First-principles data

r2SCAN run on trigonal MgAu2ZnGa in P3m1 finished: number of electrons in occupied 5d states per Au atom = 9.7, mean energy of the filled gold 5d states measured from the Fermi level = -5.34 eV, number of electrons in occupied 3d states per Zn atom = 10, mean energy of the filled zinc 3d states measured from the Fermi level = -7.50 eV, number of electrons in occupied 4s states per Ga atom = 1.5, mean energy of the filled gallium 4s states measured from the Fermi level = -6.52 eV
r2SCAN run on tetragonal Pt9ZnSb2 in P4/mmm finished: number of electrons in occupied 5d states per Pt atom = 9.1, mean energy of the filled platinum 5d states measured from the Fermi level = -3.58 eV, number of electrons in occupied 3d states per Zn atom = 10, mean energy of the filled zinc 3d states measured from the Fermi level = -7.38 eV, number of electrons in occupied 5s states per Sb atom = 1.7, mean energy of the filled antimony 5s states measured from the Fermi level = -10.50 eV
r2SCAN+rVV10 run on MnNbTe2 in Cmce finished: number of electrons in occupied 5p states per Te atom = 4.3, mean energy of the filled tellurium 5p states measured from the Fermi level = -3.54 eV
r2SCAN+U run on rhodochrosite (MnCO3) in R-3c finished: number of electrons in occupied 3d states per Mn atom = 5.2, Mn 3d-band center vs. VBM (occupied states) = -2.08 eV, number of electrons in occupied 2p states per C atom = 1.4, C 2p-band center vs. VBM (occupied states) = -7.19 eV, number of electrons in occupied 2p states per O atom = 4.9, O 2p-band center vs. VBM (occupied states) = -4.39 eV
r2SCAN run on tetragonal Mn2CuAu9 in P4/mmm finished: number of electrons in occupied 3d states per Mn atom = 5.4, mean energy of the filled manganese 3d states measured from the Fermi level = -3.83 eV, number of electrons in occupied 3d states per Cu atom = 9.8, mean energy of the filled copper 3d states measured from the Fermi level = -2.30 eV, number of electrons in occupied 5d states per Au atom = 9.7, mean energy of the filled gold 5d states measured from the Fermi level = -4.78 eV
r2SCAN run on tetragonal LaPd2PtSi in I4mm finished: number of electrons in occupied 5d states per Pt atom = 8.9, mean energy of the filled platinum 5d states measured from the Fermi level = -3.70 eV, number of electrons in occupied 3p states per Si atom = 2.7, mean energy of the filled silicon 3p states measured from the Fermi level = -3.96 eV
r2SCAN run on hexagonal Nd2Zn6Ge3 in P-62m finished: number of electrons in occupied 5d states per Nd atom = 2.6, mean energy of the filled neodymium 5d states measured from the Fermi level = -2.87 eV, number of electrons in occupied 3d states per Zn atom = 10, mean energy of the filled zinc 3d states measured from the Fermi level = -8.06 eV, number of electrons in occupied 4s states per Ge atom = 1.5, mean energy of the filled germanium 4s states measured from the Fermi level = -9.42 eV
r2SCAN run on Sr4PdGa in C2/c finished: number of electrons in occupied 4d states per Pd atom = 9.7, mean energy of the filled palladium 4d states measured from the Fermi level = -2.80 eV, number of electrons in occupied 4s states per Ga atom = 1.7, mean energy of the filled gallium 4s states measured from the Fermi level = -5.67 eV, number of electrons in occupied 4p states per Ga atom = 3.5, mean energy of the filled gallium 4p states measured from the Fermi level = -0.88 eV